First-principles data

HgAl2S4 (space group I-4) was studied in DFT-r2SCAN, where its r2SCAN electronic dielectric constant equals 5.22.

trigonal CaMn₂P₂ (space group P3̄m1) was studied in DFT-r2SCAN, where its ρ_calc equals 3.60 g/cc, its energy above the lowest-energy combination of other phases equals -143 meV per atom and its E_coh equals 4.05 eV atom⁻¹.

orthorhombic LiBe₂BS₄ (space group Pmn2₁) was studied in r2SCAN, at 0 K, by one route, where its spontaneous polarization equals 75.8 μC/cm2.

monoclinic CuCoF₆ (space group P2/c) was studied in r2SCAN+U, where its volume per atom equals 12 Å3/atom.

Within DFT-r2SCAN, orthorhombic TaNS (space group Pmmn) (remark: without LO-TO splitting) is found to have a top zone-centre optical mode of 727 cm^-1.

hexagonal Ti₃Ni₃BeP₂ (space group P6̄2m) was studied in DFT-r2SCAN, where its calculated band-gap energy equals 0.0 eV.

Ni9Sn (space group Cmmm) was studied in DFT-r2SCAN (remark: the magnetic order is undecided), where its magnetic moment per atom equals 0.5 μB/atom.

rhombohedral ordered AlP₀.₇₅Sb₀.₂₅ (space group R3m) (at the lattice parameters of Al₄P₃As) was studied in DFT-PBEsol, where its density of states within about 0.2 eV of the Fermi energy equals 0.084 states/eV per atom.

Within DFT-PBEsol, triclinic Na₈TiSiO₈ (space group P1) is found to have a ρ_calc of 2.657 g/cc, an average nearest-neighbor distance ⟨d_NN⟩ of 1.997 angstrom, a cell length a of 5.660 angstrom, a length of lattice vector b of 5.671 angstrom, a lattice constant c of 8.585 angstrom and a mean interatomic distance between silicon and its 4 nearest neighbouring atoms of 1.672 angstrom.

orthorhombic ScB₂C (space group Cmmm) was studied in DFT-r2SCAN, where its magnetic moment per atom equals 0.0 μB/atom.

orthorhombic BaMnF₄ (barium manganese fluoride) (space group Cmc2₁) (double counting: following, kelvin: 600) was studied in PBEsol+DMFT at 600 K, paramagnetic, where its DMFT band gap in the paramagnetic phase equals 6.5 eV, its largest long-time local moment (z component, paramagnetic DMFT) equals 4.9 μ_B and its max. local √⟨m_z²⟩ (DMFT) equals 4.93 μ_B.

trigonal YZn₄Al₄P₈ (space group P3̄m1) was studied in PBEsol, quasi-harmonic to first order, where its mean linear thermal expansivity at 300 K calculated with the PBEsol functional equals 6.0 ppm/K, its average linear thermal expansion coefficient from 300 to 1000 K calculated with PBEsol equals 7.0 ppm/K, its PBEsol Grüneisen parameter γ at 300 K equals 0.80 and its PBEsol thermal pressure coefficient at 300 K equals 1.47 MPa/K.